Simulation summary

Task: estimate the r2SCAN+rVV10 result for Ba3SrCa2W2O12 (P1).
Answer: computed band gap 3.40 eV

Q: What does hybrid DFT (HSE06) give for RbK2OBr (P4/mmm)?
A: The computed band gap is 1.88 eV.